Simulation summary

| Formula | Symmetry | Method | Result |
|---|---|---|---|
| NaLiPb2Br6 | R3 | r2SCAN+rVV10 | density of states effective mass for electrons 6.4 m0; Nc at 300 K 4.1e+20 per cm³; energy separation between the two lowest conduction bands 0.06 eV; mh 1.3 m0; mdh* 1.3 m0; effective DOS Nv (T = 300 K) 3.9e+19 per cm³ |
| BiAcO4 | I41/a | r²SCAN | density of states effective mass for electrons 0.40 m0; Nc at 300 K 6.3e+18 per cm³; energy separation between the two lowest conduction bands 1.32 eV; mh 7.0 m0; mdh* 15 m0; effective DOS Nv (T = 300 K) 1.4e+21 per cm³ |
| PtCaF5 | C2/c | r²SCAN | density of states effective mass for electrons 6.2 m0; Nc at 300 K 3.9e+20 per cm³; energy difference from the first conduction band to the next with the same spin 0.19 eV; mh 1.3 m0; mdh* 6.0 m0; effective DOS Nv (T = 300 K) 3.7e+20 per cm³ |
| SnTi2O6 | P-31m | r²SCAN | density of states effective mass for electrons 1.4 m0; Nc at 300 K 4.3e+19 per cm³; energy separation between the two lowest conduction bands 0.97 eV; mh 1.6 m0; mdh* 4.7 m0; effective DOS Nv (T = 300 K) 2.5e+20 per cm³ |
| TiH2Br3 | P63/mmc | r2SCAN+U+rVV10 | density of states effective mass for electrons 13 m0; Nc at 300 K 1.2e+21 per cm³; energy difference from the first conduction band to the next with the same spin 0.00 eV; mh 2.6 m0; mdh* 5.2 m0; effective DOS Nv (T = 300 K) 2.9e+20 per cm³ |
| FeMg14CaO16 | P4/mmm | r2SCAN+U | density of states effective mass for electrons 12 m0; Nc at 300 K 9.9e+20 per cm³; energy difference from the first conduction band to the next with the same spin 0.00 eV; mdh* 23 m0; effective DOS Nv (T = 300 K) 2.8e+21 per cm³; valence-band separation Ev1 − Ev2 within the VBM spin channel 0.84 eV |
| KAg3CdC6N6 | P312 | r²SCAN | density of states effective mass for electrons 0.75 m0; Nc at 300 K 1.6e+19 per cm³; energy separation between the two lowest conduction bands 1.14 eV; mh 1.8 m0; mdh* 2.6 m0; effective DOS Nv (T = 300 K) 1.1e+20 per cm³ |
| Li3DyP2 | P-3m1 | r²SCAN | density of states effective mass for electrons 0.91 m0; Nc at 300 K 2.2e+19 per cm³; energy separation between the two lowest conduction bands 2.37 eV; mh 0.38 m0; mdh* 0.60 m0; effective DOS Nv (T = 300 K) 1.2e+19 per cm³ |
| NH5FeP3O10 | C2/c | r2SCAN+U | density of states effective mass for electrons 30 m0; Nc at 300 K 4.2e+21 per cm³; energy difference from the first conduction band to the next with the same spin 0.01 eV; mh 6.5 m0; mdh* 7.3 m0; effective DOS Nv (T = 300 K) 4.9e+20 per cm³ |
| AlCuTeS | Cc | r²SCAN | density of states effective mass for electrons 0.36 m0; Nc at 300 K 5.5e+18 per cm³; energy separation between the two lowest conduction bands 0.00 eV; mh 0.59 m0; mdh* 0.77 m0; effective DOS Nv (T = 300 K) 1.7e+19 per cm³ |
| AmAl4Gd3O12 | Pm | r²SCAN | density of states effective mass for electrons 5.1 m0; Nc at 300 K 2.9e+20 per cm³; energy difference from the first conduction band to the next with the same spin 1.98 eV; separation between the spin-up and spin-down conduction band minima 2.13 eV; mh 18 m0; mdh* 5.8 m0 |
| AlRbSe2 | Fddd | r2SCAN+rVV10 | density of states effective mass for electrons 0.29 m0; Nc at 300 K 3.8e+18 per cm³; energy separation between the two lowest conduction bands 0.74 eV; mh 1.4 m0; mdh* 1.7 m0; effective DOS Nv (T = 300 K) 5.6e+19 per cm³ |